Computed values

ScTe (P63/mmc) by r²SCAN -> rms Fermi velocity 2.87 10⁵ m/s, plasma frequency ωp along a 2.53 eV, plasma frequency along the b axis 2.53 eV, c-axis plasma frequency 1.74 eV